First-principles data

Compound; Functional; Result
monoclinic ZnWO₄(010)/orthorhombic Ba₂ZnAs₂(010) stack, fit 2; r2SCAN+rVV10 with HSE06 band edges; "valence band offset of ZnWO₄ with respect to Ba₂ZnAs₂ -3.34 eV; conduction band offset of ZnWO₄ with respect to Ba₂ZnAs₂ -0.108 eV"
tetragonal Ba₂ZrO₄(110)/HfO₂(010) (Pbca) stack; r2SCAN+rVV10 with HSE06 band edges; "valence band offset of Ba₂ZrO₄ with respect to HfO₂ 0.84 eV; conduction band offset of Ba₂ZrO₄ with respect to HfO₂ -0.56 eV"
trigonal BaMg₂Bi₂(0001)/hexagonal BeO(112̄0) stack; r2SCAN+rVV10 with HSE06 band edges; "valence band offset of BaMg₂Bi₂ with respect to BeO 5.78 eV; conduction band offset of BaMg₂Bi₂ with respect to BeO -3.24 eV"
cubic BaF₂(111)/rhombohedral SbI₃(0001) stack; r2SCAN+rVV10 with HSE06 band edges; "valence band offset of BaF₂ with respect to SbI₃ -2.92 eV; conduction band offset of BaF₂ with respect to SbI₃ 3.72 eV"
orthorhombic Au₂O₃(110)/SiO₂(100) (P4₃2₁2) stack; r2SCAN+rVV10 with HSE06 band edges; "valence band offset of Au₂O₃ with respect to SiO₂ 1.04 eV; conduction band offset of Au₂O₃ with respect to SiO₂ -4.05 eV"
rhombohedral InGaZnO₄(112̄0)/rhombohedral ZnPdF₆(011̄2) stack; r2SCAN+rVV10 with HSE06 band edges; "valence band offset of InGaZnO₄ with respect to ZnPdF₆ 2.49 eV; conduction band offset of InGaZnO₄ with respect to ZnPdF₆ 1.57 eV"
orthorhombic InPO₄(010)/tetragonal PdSe(110) stack; r2SCAN+rVV10 with HSE06 band edges; "valence band offset of InPO₄ with respect to PdSe -2.03 eV; conduction band offset of InPO₄ with respect to PdSe 1.59 eV"
cubic Li₂O(111)/orthorhombic Ca₃AsN(110) stack; r2SCAN+rVV10 with HSE06 band edges; "valence band offset of Li₂O with respect to Ca₃AsN -2.97 eV; conduction band offset of Li₂O with respect to Ca₃AsN 2.07 eV"
cubic CaF₂(111)/cubic RbBr(100) stack; r2SCAN+rVV10 with HSE06 band edges; "valence band offset of CaF₂ with respect to RbBr -2.67 eV; conduction band offset of CaF₂ with respect to RbBr 1.46 eV"
R3m KBrO3(11-20) on Cmce FeSi2(010); r2SCAN+rVV10 with HSE06 band edges; "valence band offset of KBrO₃ with respect to FeSi₂ -1.81 eV; conduction band offset of KBrO₃ with respect to FeSi₂ 1.36 eV"
orthorhombic AlGaN₂(110) [wurtzite (10-10)]/tetragonal YVO₄(110) stack, fit 2; r2SCAN+rVV10 with HSE06 band edges; "valence band offset of AlGaN₂ with respect to YVO₄ 2.40 eV; conduction band offset of AlGaN₂ with respect to YVO₄ 2.33 eV"
monoclinic Bi₂Se₃O₁₀(111̄)/cubic MgO(100) stack; r2SCAN+rVV10 with HSE06 band edges; "valence band offset of Bi₂Se₃O₁₀ with respect to MgO -1.14 eV; conduction band offset of Bi₂Se₃O₁₀ with respect to MgO -3.14 eV"
F-43m AlP(100) on C2/m AlNbO4(001); r2SCAN+rVV10 with HSE06 band edges; "valence band offset of AlP with respect to AlNbO₄ 3.61 eV; conduction band offset of AlP with respect to AlNbO₄ 0.761 eV"
cubic CdS(110)/tetragonal InGaAs₂(100) [zincblende (110)] stack; r2SCAN+rVV10 with HSE06 band edges; "valence band offset of CdS with respect to InGaAs₂ -1.42 eV; conduction band offset of CdS with respect to InGaAs₂ 0.127 eV"
tetragonal Cu₂ZnGeTe₄(001)/cubic MgSe(100) stack; r2SCAN+rVV10 with HSE06 band edges; "valence band offset of Cu₂ZnGeTe₄ with respect to MgSe 0.789 eV; conduction band offset of Cu₂ZnGeTe₄ with respect to MgSe -1.36 eV"
monoclinic InTaO₄(110)/monoclinic Ba₂TiO₄(101̄) stack; r2SCAN+rVV10 with HSE06 band edges; "valence band offset of InTaO₄ with respect to Ba₂TiO₄ -0.111 eV; conduction band offset of InTaO₄ with respect to Ba₂TiO₄ -0.516 eV"
rhombohedral RbLuS₂(0001)/cubic ZnS(110) stack, fit 2; r2SCAN+rVV10 with HSE06 band edges; "valence band offset of RbLuS₂ with respect to ZnS 3.28 eV; conduction band offset of RbLuS₂ with respect to ZnS 3.10 eV"
cubic In₂O₃(100)/monoclinic La₂SiO₅(100) stack; r2SCAN+rVV10 with HSE06 band edges; "valence band offset of In₂O₃ with respect to La₂SiO₅ 0.06 eV; conduction band offset of In₂O₃ with respect to La₂SiO₅ -3.58 eV"
cubic KCl(100)/cubic GeTe(100) stack; r2SCAN+rVV10 with HSE06 band edges; "valence band offset of KCl with respect to GeTe -3.40 eV; conduction band offset of KCl with respect to GeTe 2.92 eV"
cubic ZnTe(110)/cubic BaO(100) stack, fit 2; r2SCAN+rVV10 with HSE06 band edges; "valence band offset of ZnTe with respect to BaO 0.00293 eV; conduction band offset of ZnTe with respect to BaO -1.19 eV"
tetragonal AlGaAs₂(100) [zincblende (110)]/hexagonal CdS(112̄0) stack; r2SCAN+rVV10 with HSE06 band edges; "valence band offset of AlGaAs₂ with respect to CdS 1.09 eV; conduction band offset of AlGaAs₂ with respect to CdS 0.65 eV"
cubic AgBr(100)/cubic Ge(110) stack, fit 4; r2SCAN+rVV10 with HSE06 band edges; "valence band offset of AgBr with respect to Ge -1.15 eV; conduction band offset of AgBr with respect to Ge 0.119 eV"
trigonal La₂O₃(0001)/cubic Ag₂O(100) stack; r2SCAN+rVV10 with HSE06 band edges; "valence band offset of La₂O₃ with respect to Ag₂O -0.236 eV; conduction band offset of La₂O₃ with respect to Ag₂O 4.01 eV"
cubic SrTiO₃(100)/orthorhombic Y₃TaO₇(010) stack; r2SCAN+rVV10 with HSE06 band edges; "valence band offset of SrTiO₃ with respect to Y₃TaO₇ 0.117 eV; conduction band offset of SrTiO₃ with respect to Y₃TaO₇ -1.61 eV"